Computed values

Task: estimate the r2SCAN result for cobalt(II) selenide (CoSe) [No. 160].
Answer: net moment 0.00 μB per atom

Q: What does r2SCAN give for SrF2 [P-62m]?
A: The net moment is 0.00 μB per atom.

Task: estimate the r2SCAN result for ScBeAlC2 [P3m1].
Answer: net moment 0.00 μB per atom

Task: estimate the r2SCAN result for CuTi4Se8 [No. 216].
Answer: net moment 0.05 μB per atom

Task: estimate the LDA result for La4Si4O13 [No. 2].
Answer: net moment 0.00 μB per atom

Q: What does r2SCAN give for TiVO4 [No. 119] (under biaxial strain of +1.5% in the (001) plane, other dimensions fixed)?
A: The net moment is 0.17 μB per atom.

Q: What does r2SCAN give for Cs3PrN2 [No. 113] (remark: 4f moments left out; the magnetic order is undecided)?
A: The net moment is 0.11 μB per atom.

Task: estimate the r2SCAN+rVV10 result for Fr4AmO4 [No. 12].
Answer: net moment 0.56 μB per atom

Task: estimate the LDA result for Zr2VN3 [Immm] (+0.5% uniaxial strain along [100]).
Answer: net moment 0.19 μB per atom

Task: estimate the HSE06 result for ordered ZnSe0.5S0.5 [No. 115].
Answer: net moment 0.00 μB per atom

Q: What does r2SCAN+U+rVV10 give for CdMnCl4 [No. 166]?
A: The net moment is 0.83 μB per atom.

Q: What does HSE06 give for barium arsenate (Ba3(AsO4)2) [No. 166]?
A: The net moment is 0.00 μB per atom.

Task: estimate the LAK result for chromium(II) sulfide (CrS) [No. 194] (remark: not the ground state).
Answer: net moment 2.00 μB per atom

Q: What does r2SCAN give for V5Fe6Ni [No. 71]?
A: The net moment is 0.56 μB per atom.

Task: estimate the BLYP result for LiLa2RuO6 [No. 12] (remark: not the ground state).
Answer: net moment 0.30 μB per atom

Task: estimate the vdW-DF3-opt2 result for Sc5SbTe4 [No. 166].
Answer: net moment 0.00 μB per atom